Calculated properties

- W2O3(BO3)2 (space group Pba2): r2SCAN volume of the conventional unit cell 787.8 Å³, number of formula units Z 4, volume per atom 15.15 Å³
- HfZr2C (space group C2/c): r2SCAN volume of the conventional unit cell (Z = 4) 302.7 Å³